Computed values

Formula; Symmetry; Method; 11 component of the elastic stiffness tensor in Voigt notation [GPa]; 12 component of the elastic stiffness tensor in Voigt notation [GPa]; 13 component of the elastic stiffness tensor in Voigt notation [GPa]; 22 component of the elastic stiffness tensor in Voigt notation [GPa]; 23 component of the elastic stiffness tensor in Voigt notation [GPa]; 33 component of the elastic stiffness tensor in Voigt notation [GPa]
monoclinic Sr2ZnGa; P2_1/m; r2SCAN; 44.0; 14.2; 22.0; 70.2; 22.8; 39.0